## Mg2Ag3Ga [P2/m]
r²SCAN results
unscreened plasma frequency: 6.78 eV
Fermi velocity v_F (rms): 10.9 ×10⁵ m/s
electrical resistivity times electron MFP: 12.4 ×10⁻¹⁶ Ω m²
ħω_p,min: 6.46 eV
largest principal plasma frequency: 7.19 eV
ρλ product along the best axis: 11.1 ×10⁻¹⁶ Ω m²

## SrMnSbO6 [P312]
r2SCAN+U results
unscreened plasma frequency: 0.61 eV
Fermi velocity v_F (rms): 0.64 ×10⁵ m/s
electrical resistivity times electron MFP: 91.2 ×10⁻¹⁶ Ω m²
ħω_p,min: 0.57 eV
largest principal plasma frequency: 0.68 eV
ρλ product along the best axis: 78.7 ×10⁻¹⁶ Ω m²

## SmAu2Si2 [I4/mmm]
r²SCAN results
unscreened plasma frequency: 5.09 eV
Fermi velocity v_F (rms): 8.80 ×10⁵ m/s
electrical resistivity times electron MFP: 17.1 ×10⁻¹⁶ Ω m²
ħω_p,min: 4.99 eV
largest principal plasma frequency: 5.14 eV
ρλ product along the best axis: 16.0 ×10⁻¹⁶ Ω m²

## NbRuRhPd [Pmmm]
r²SCAN results
unscreened plasma frequency: 5.50 eV
Fermi velocity v_F (rms): 5.06 ×10⁵ m/s
electrical resistivity times electron MFP: 8.98 ×10⁻¹⁶ Ω m²
ħω_p,min: 4.92 eV
largest principal plasma frequency: 6.21 eV
ρλ product along the best axis: 7.14 ×10⁻¹⁶ Ω m²

## Ba3Pd3Au2 [Cmcm]
r²SCAN results
unscreened plasma frequency: 2.29 eV
Fermi velocity v_F (rms): 3.58 ×10⁵ m/s
electrical resistivity times electron MFP: 35.8 ×10⁻¹⁶ Ω m²
ħω_p,min: 1.77 eV
largest principal plasma frequency: 2.91 eV
ρλ product along the best axis: 23.5 ×10⁻¹⁶ Ω m²

## Cu5ZnAl4 [P4/mmm]
r²SCAN results
unscreened plasma frequency: 6.22 eV
Fermi velocity v_F (rms): 9.12 ×10⁵ m/s
electrical resistivity times electron MFP: 13.3 ×10⁻¹⁶ Ω m²
ħω_p,min: 6.19 eV
largest principal plasma frequency: 6.24 eV
ρλ product along the best axis: 12.9 ×10⁻¹⁶ Ω m²

## YScRhIr [F-43m]
r²SCAN results
unscreened plasma frequency: 3.89 eV
Fermi velocity v_F (rms): 5.73 ×10⁵ m/s
electrical resistivity times electron MFP: 20.1 ×10⁻¹⁶ Ω m²

## Ti5O [C2/c]
r²SCAN results
unscreened plasma frequency: 2.02 eV
Fermi velocity v_F (rms): 1.91 ×10⁵ m/s
electrical resistivity times electron MFP: 24.8 ×10⁻¹⁶ Ω m²
ħω_p,min: 1.58 eV
largest principal plasma frequency: 2.56 eV
ρλ product along the best axis: 16.5 ×10⁻¹⁶ Ω m²

## Sc4Ag2In5 [P2/m]
r²SCAN results
unscreened plasma frequency: 3.31 eV
Fermi velocity v_F (rms): 3.66 ×10⁵ m/s
electrical resistivity times electron MFP: 18.0 ×10⁻¹⁶ Ω m²
ħω_p,min: 2.43 eV
largest principal plasma frequency: 4.35 eV
ρλ product along the best axis: 11.9 ×10⁻¹⁶ Ω m²

## SrAu2InAl [I-4m2]
r²SCAN results
unscreened plasma frequency: 5.88 eV
Fermi velocity v_F (rms): 7.85 ×10⁵ m/s
electrical resistivity times electron MFP: 11.9 ×10⁻¹⁶ Ω m²
ħω_p,min: 4.94 eV
largest principal plasma frequency: 6.29 eV
ρλ product along the best axis: 10.3 ×10⁻¹⁶ Ω m²

## Y3Mg2RhPt2Zn [Amm2]
r²SCAN results
unscreened plasma frequency: 3.09 eV
Fermi velocity v_F (rms): 3.79 ×10⁵ m/s
electrical resistivity times electron MFP: 20.9 ×10⁻¹⁶ Ω m²
ħω_p,min: 2.65 eV
largest principal plasma frequency: 3.83 eV
ρλ product along the best axis: 13.0 ×10⁻¹⁶ Ω m²

## PrPd3S4 [Pm-3n]
r²SCAN results
unscreened plasma frequency: 2.30 eV
Fermi velocity v_F (rms): 2.80 ×10⁵ m/s
electrical resistivity times electron MFP: 29.9 ×10⁻¹⁶ Ω m²

## ordered Mg0.5Zn2.5Ni2 [P4/mmm]
r²SCAN results
unscreened plasma frequency: 5.00 eV
Fermi velocity v_F (rms): 5.39 ×10⁵ m/s
electrical resistivity times electron MFP: 11.2 ×10⁻¹⁶ Ω m²
ħω_p,min: 4.14 eV
largest principal plasma frequency: 5.38 eV
ρλ product along the best axis: 9.19 ×10⁻¹⁶ Ω m²

## CaY2Al [P4/mmm]
r²SCAN results
unscreened plasma frequency: 2.99 eV
Fermi velocity v_F (rms): 3.83 ×10⁵ m/s
electrical resistivity times electron MFP: 22.6 ×10⁻¹⁶ Ω m²
ħω_p,min: 2.81 eV
largest principal plasma frequency: 3.07 eV
ρλ product along the best axis: 22.4 ×10⁻¹⁶ Ω m²

## ordered La3SbTe0.5S1.5 [C2/m]
r2SCAN+rVV10 results
unscreened plasma frequency: 2.71 eV
Fermi velocity v_F (rms): 4.36 ×10⁵ m/s
electrical resistivity times electron MFP: 30.6 ×10⁻¹⁶ Ω m²
ħω_p,min: 2.64 eV
largest principal plasma frequency: 2.78 eV
ρλ product along the best axis: 29.5 ×10⁻¹⁶ Ω m²

## Sr4PdAg [C2/c]
r²SCAN results
unscreened plasma frequency: 2.56 eV
Fermi velocity v_F (rms): 4.08 ×10⁵ m/s
electrical resistivity times electron MFP: 32.5 ×10⁻¹⁶ Ω m²
ħω_p,min: 2.16 eV
largest principal plasma frequency: 3.07 eV
ρλ product along the best axis: 23.9 ×10⁻¹⁶ Ω m²

## Hf4TiIn3 [P4/mmm]
r²SCAN results
unscreened plasma frequency: 3.91 eV
Fermi velocity v_F (rms): 3.63 ×10⁵ m/s
electrical resistivity times electron MFP: 13.3 ×10⁻¹⁶ Ω m²
ħω_p,min: 2.24 eV
largest principal plasma frequency: 4.53 eV
ρλ product along the best axis: 10.3 ×10⁻¹⁶ Ω m²

## Ba4PdAg [C2/c]
r2SCAN+rVV10 results
unscreened plasma frequency: 2.30 eV
Fermi velocity v_F (rms): 3.44 ×10⁵ m/s
electrical resistivity times electron MFP: 33.9 ×10⁻¹⁶ Ω m²
ħω_p,min: 2.19 eV
largest principal plasma frequency: 2.42 eV
ρλ product along the best axis: 31.1 ×10⁻¹⁶ Ω m²

## Sc5Bi3S [P63/mcm]
r²SCAN results
unscreened plasma frequency: 2.01 eV
Fermi velocity v_F (rms): 2.25 ×10⁵ m/s
electrical resistivity times electron MFP: 30.4 ×10⁻¹⁶ Ω m²
ħω_p,min: 1.67 eV
largest principal plasma frequency: 2.56 eV
ρλ product along the best axis: 19.9 ×10⁻¹⁶ Ω m²

## Ca2MgAg3Al4 [P-4m2]
r²SCAN results
unscreened plasma frequency: 6.09 eV
Fermi velocity v_F (rms): 8.07 ×10⁵ m/s
electrical resistivity times electron MFP: 11.0 ×10⁻¹⁶ Ω m²
ħω_p,min: 5.46 eV
largest principal plasma frequency: 6.37 eV
ρλ product along the best axis: 9.85 ×10⁻¹⁶ Ω m²

## Zr6Pd7Ga16 [Fm-3m]
r²SCAN results
unscreened plasma frequency: 2.71 eV
Fermi velocity v_F (rms): 3.19 ×10⁵ m/s
electrical resistivity times electron MFP: 25.9 ×10⁻¹⁶ Ω m²

## Sc5Au [C2/m]
r²SCAN results
unscreened plasma frequency: 2.58 eV
Fermi velocity v_F (rms): 2.62 ×10⁵ m/s
electrical resistivity times electron MFP: 21.9 ×10⁻¹⁶ Ω m²
ħω_p,min: 1.83 eV
largest principal plasma frequency: 3.21 eV
ρλ product along the best axis: 14.9 ×10⁻¹⁶ Ω m²

## Hf2Ni [I4/mcm]
r²SCAN results
unscreened plasma frequency: 2.02 eV
Fermi velocity v_F (rms): 2.22 ×10⁵ m/s
electrical resistivity times electron MFP: 29.4 ×10⁻¹⁶ Ω m²
ħω_p,min: 1.87 eV
largest principal plasma frequency: 2.29 eV
ρλ product along the best axis: 24.0 ×10⁻¹⁶ Ω m²

## La3Pt13B2 [P6/mmm]
r²SCAN results
unscreened plasma frequency: 3.03 eV
Fermi velocity v_F (rms): 2.80 ×10⁵ m/s
electrical resistivity times electron MFP: 17.8 ×10⁻¹⁶ Ω m²
ħω_p,min: 2.58 eV
largest principal plasma frequency: 3.76 eV
ρλ product along the best axis: 10.7 ×10⁻¹⁶ Ω m²

## PtTe [R-3m]
r2SCAN+rVV10 results
unscreened plasma frequency: 6.19 eV
Fermi velocity v_F (rms): 8.70 ×10⁵ m/s
electrical resistivity times electron MFP: 11.5 ×10⁻¹⁶ Ω m²
ħω_p,min: 5.00 eV
largest principal plasma frequency: 6.71 eV
ρλ product along the best axis: 9.95 ×10⁻¹⁶ Ω m²

## YZr2In [P4/mmm]
r²SCAN results
unscreened plasma frequency: 2.84 eV
Fermi velocity v_F (rms): 2.92 ×10⁵ m/s
electrical resistivity times electron MFP: 20.2 ×10⁻¹⁶ Ω m²
ħω_p,min: 2.71 eV
largest principal plasma frequency: 3.08 eV
ρλ product along the best axis: 18.8 ×10⁻¹⁶ Ω m²

## IrPdGe2 [Pmc21]
r²SCAN results
unscreened plasma frequency: 3.67 eV
Fermi velocity v_F (rms): 7.24 ×10⁵ m/s
electrical resistivity times electron MFP: 27.1 ×10⁻¹⁶ Ω m²
ħω_p,min: 2.58 eV
largest principal plasma frequency: 5.02 eV
ρλ product along the best axis: 14.5 ×10⁻¹⁶ Ω m²

## ZrTiZn2 [P4/mmm]
r²SCAN results
unscreened plasma frequency: 1.77 eV
Fermi velocity v_F (rms): 3.45 ×10⁵ m/s
electrical resistivity times electron MFP: 55.7 ×10⁻¹⁶ Ω m²
ħω_p,min: 1.63 eV
largest principal plasma frequency: 1.84 eV
ρλ product along the best axis: 52.5 ×10⁻¹⁶ Ω m²

## Sc3Ru2PtGa3 [P-62m]
r²SCAN results
unscreened plasma frequency: 3.60 eV
Fermi velocity v_F (rms): 3.73 ×10⁵ m/s
electrical resistivity times electron MFP: 16.0 ×10⁻¹⁶ Ω m²
ħω_p,min: 2.75 eV
largest principal plasma frequency: 4.88 eV
ρλ product along the best axis: 9.05 ×10⁻¹⁶ Ω m²

## ScPtCu [Cmcm]
r²SCAN results
unscreened plasma frequency: 4.73 eV
Fermi velocity v_F (rms): 5.56 ×10⁵ m/s
electrical resistivity times electron MFP: 13.4 ×10⁻¹⁶ Ω m²
ħω_p,min: 3.28 eV
largest principal plasma frequency: 6.05 eV
ρλ product along the best axis: 8.30 ×10⁻¹⁶ Ω m²

## BiMoO4 [Cmcm]
r2SCAN+U results
unscreened plasma frequency: 2.57 eV
Fermi velocity v_F (rms): 6.34 ×10⁵ m/s
electrical resistivity times electron MFP: 48.1 ×10⁻¹⁶ Ω m²
ħω_p,min: 0.39 eV
largest principal plasma frequency: 3.45 eV
ρλ product along the best axis: 28.0 ×10⁻¹⁶ Ω m²

## Sc6FeSn2 [P-62m]
r²SCAN results
unscreened plasma frequency: 1.73 eV
Fermi velocity v_F (rms): 3.19 ×10⁵ m/s
electrical resistivity times electron MFP: 56.1 ×10⁻¹⁶ Ω m²
ħω_p,min: 0.90 eV
largest principal plasma frequency: 2.72 eV
ρλ product along the best axis: 24.2 ×10⁻¹⁶ Ω m²